DFT results

Within r2SCAN meta-GGA, monoclinic Ba<sub>3</sub>B<sub>19</sub>O<sub>7</sub> (C2, No. 5) is found to have a net moment of 0.00 μB/atom.
trigonal MnVAs<sub>2</sub> (P-3m1, No. 164) was studied in r2SCAN meta-GGA, where its net moment equals 1.08 μB/atom.